Calculated properties

| crystal | theory | relative volume change upon formation from the pure elements [%] | heat of formation (ΔH_form) [eV/atom] | energy above the convex hull of competing phases [eV/atom] |
|---|---|---|---|---|
| CuSn with 2/10 substitution of Cu atoms by Fe and 2/10 substitution of Sn atoms by Sb | r²SCAN | -6.14 | -0.00228 | 0.039 |